{"formula": "AlCdAsSe", "sg": "R3m, no. 160", "xc": "r²SCAN", "shear modulus of elasticity [GPa]": 28, "Young's modulus [GPa]": 74}
{"formula": "Mg2LaH7", "sg": "P41212, no. 92", "xc": "r²SCAN", "bulk elastic modulus [GPa]": 67}
{"formula": "SnPtS", "sg": "P213, no. 198", "xc": "r²SCAN", "Sn-site Vzz [×10²¹ V/m²]": 22.8, "Sn-site field-gradient asymmetry parameter": 0.00, "S-site Vzz [×10²¹ V/m²]": -1.96, "S-site field-gradient asymmetry parameter": 0.00, "S quadrupolar coupling constant CQ (absolute value) [MHz]": 3.29, "highest NQR transition frequency for S [MHz]": 1.64}
{"formula": "MnMoV2", "sg": "P4/mmm, no. 123", "xc": "r2SCAN + SOC", "orbital moment μL of V for spins parallel to the c axis [μB]": -0.022, "V orbital moment for magnetization along the a axis [μB]": -0.024}
{"formula": "Cd2Yb", "sg": "P63/mmc, no. 194", "xc": "r²SCAN", "imaginary dielectric function ε2 (interband only) at 3 eV": 5.8, "imaginary dielectric function ε2 (interband only) at 5 eV": 4.8}
{"formula": "CrTa2B2 (100) surface", "sg": "P4/mbm, no. 127", "case": "outermost layer B, subsurface Ta", "xc": "r²SCAN", "E_vac − EF [eV]": 4.25}
{"formula": "Zr5CSb3", "sg": "P63/mcm", "case": "neutral Zr vacancy (17-fold site), 36-atom cell, from the pure elements", "xc": "r²SCAN", "formation enthalpy [eV]": 2.58}
{"formula": "Co17Sm2H3", "sg": "R-3m, no. 166", "xc": "r²SCAN", "plasma frequency ωp [eV]": 2.87, "Fermi velocity vF (rms) [×10⁵ m/s]": 2.19, "ρλ [×10⁻¹⁶ Ω m²]": 20.3, "minimum plasma energy ħω_p [eV]": 2.75, "maximum plasma energy ħω_p [eV]": 3.09, "product of bulk resistivity and mean free path (ρ0λ) along the optimal axis [×10⁻¹⁶ Ω m²]": 18.1}
{"formula": "PtK2S2", "sg": "Immm, no. 71", "xc": "r²SCAN", "hydrostatic pressure coefficient of the energy gap [meV/GPa]": 21.5, "calculated band gap volume deformation potential [eV]": -0.81, "calculated logarithmic volume derivative of the minimum direct bandgap [eV]": -1.21, "incompressibility K [GPa]": 37.5}
{"formula": "Bi3Te2S", "sg": "P-3m1, no. 164", "case": "hole-type charge carriers", "xc": "HSE06 + SOC", "S (900 K, doping 1e+21 cm⁻³) [μV/K]": 35}
{"formula": "TaAs2(20-1) deposited on LiOH(001)", "xc": "r2SCAN+rVV10 with HSE06 band edges", "remark": "this method failed a lab check: a barrier's change between two metals on one substrate", "Schottky barrier to the conduction band [eV]": 2.89, "Schottky barrier to the valence band [eV]": 3.30}
{"formula": "Pt3CoZr2Si4", "sg": "P-4m2, no. 115", "xc": "r²SCAN", "calculated band-gap energy (incl. SOC) [eV]": 0.00}
{"formula": "ScInP2O8", "sg": "I-4m2, no. 119", "xc": "r²SCAN", "dNN(P–O) [Å]": 1.54, "dNN(Sc–O) [Å]": 2.18, "dNN(In–O) [Å]": 2.20}
{"formula": "AgHg2GaS4", "sg": "Pmn21", "xc": "r²SCAN", "magnetic moment [μB/atom]": 0.00}
{"formula": "Hf2Rh3Pd3", "sg": "Pmmm", "xc": "r²SCAN", "shear modulus of elasticity [GPa]": 101, "Young's modulus [GPa]": 261, "Poisson ratio": 0.30, "volumetric mass density [g/cm3]": 13.3, "incompressibility K [GPa]": 213, "universal anisotropy index A^U": 0.46}
{"formula": "Pb2InI5", "sg": "I4/mcm", "xc": "r2SCAN+rVV10", "high-frequency edge of the phonon DOS [cm^-1]": 123, "maximum ωLO(Γ) [cm^-1]": 120, "phonon band centre [cm^-1]": 58, "Debye temperature from the mean phonon frequency [K]": 111, "largest frequency gap in the phonon band structure [cm^-1]": 0, "zero-point vibrational energy [meV/atom]": 10.8}